[MACE-MPA-0 (machine-learned potential)] monoclinic Ti3CoNi2GeSi2 in Pm, no. 6: unit-cell volume = 120.6 Å³, number of formula units Z = 1